DFT results

At the r2SCAN+U level, CsGaNpBr6 (cesium gallium neptunium bromide) (space group P312) shows an energy above hull of 170 meV/atom and a density of 3.83 g/cm³.